First-principles data

Formula & Space group & Case & Method & Remark & Result \\
\hline
Al$_{4}$BaS$_{7}$ & Pmn2$_{1}$ & S-on-Al antisite, site 4b at 0.25 0.18 0.42 & HSE06 & further charges may be stable & (+3/+1) CTL above the VBM 0.61 eV; (+3/+1) CTL below the CBM 3.54 eV; (+1/0) CTL above the VBM 1.07 eV; (+1/0) CTL below the CBM 3.08 eV; (0/-1) CTL above the VBM 1.30 eV; (0/-1) CTL below the CBM 2.85 eV \\
BiMgBaF & P4/nmm & O dopant on a F site & r²SCAN+rVV10 with HSE06 band edges & - & (0/-1) CTL above the VBM 0.05 eV; (0/-1) CTL below the CBM 1.45 eV \\